Computed values

| formula | symmetry | theory | ρ_calc [g/cm3] | ΔE vs. competing phases [meV per atom] | cohesive energy [eV/atom] | total DOS at the Fermi energy [per eV per atom] |
|---|---|---|---|---|---|---|
| WMoCr2Rh6 | P21/m | r2SCAN | 11.95 | 36 | 5.50 | 0.73 |